Computed values

With r²SCAN, we obtain for BST50 (space group C2/c) an electron self-trapping energy of 0.86 eV, a depth of the self-trapped electron's level of 1.99 eV and a depth of the level of an electron self-trapped on Ti of 1.99 eV.